Simulation summary

According to r²SCAN, ScAl<sub>5</sub> (space group Cmmm, No. 65) has a states at the Fermi level of 0.33 per eV per atom.